## CuAuIn₄ in P4/mmm
mBEEF results
unit-cell volume (Z = 1): 132.0 Å³